Task: estimate the RPA+ on HSE06's orbitals result for As migration by the vacancy mechanism in GaN (wurtzite, on N's site, paired with a vacancy of N, charge +1) (remark: The program warned of gap_may_close; this method missed its lab check).
Answer: ΔE_m for three-dimensional migration 4.50 eV

Q: What does DFT-PBEsol give for Fr3 Lu1 S6 Y2 (space group C2/m)?
A: The ε_∞ (isotropic average) is 5.506 and the mean long-wavelength refractive index is 2.346.